formula & symmetry & method & result \\
\hline
La5Pd5Au2 & C2/m & r2SCAN meta-GGA & unit cell volume 592.3 Å³; number of formula units Z 2 \\
Na2AuCuSe2 & No. 12 & DFT (PBEsol) & cell volume 301.0 Å³; number of atoms in the cell 12 \\
HfIrCu & Imma & r2SCAN meta-GGA & unit cell volume (Z = 4) 185.2 Å³; volume per atom 15.43 Å³ \\
AlGaSSe2 & No. 1 & HSE06 hybrid DFT & unit cell volume 551.0 Å³; number of formula units Z 4 \\
Sc2CS & No. 122 & OFR2 & unit cell volume (Z = 4) 275.1 Å³ \\
TaOs2In & No. 225 & MACE-MPA-0 (machine-learned potential) & volume of the conventional unit cell 259.6 Å³; number of formula units Z 4 \\
Rh3Co & Pm-3m & TPSS & volume of the unit cell 52.72 Å³; number of formula units Z 1 \\
delafossite CuFeO2 & - & r²SCAN+U & conventional cell volume (hexagonal axes, Z = 3) 137.0 Å³ \\